compound; symmetry; functional; result
HfTaRu₂; P4/mmm; r²SCAN; "interband ε2 (0.5 eV) 56; interband ε2 (0.75 eV) 38; interband ε2 (1 eV) 23; interband ε2 (1.25 eV) 18; interband ε2 (1.5 eV) 15; interband ε2 (2 eV) 15"
Sr₃In₂Sn₂; C2/m; r²SCAN; "absorption of a small sphere in water (400 to 700 nm) 17 μm²/μm³; absorption of a small sphere in water (700 to 1350 nm) 5.7 μm²/μm³"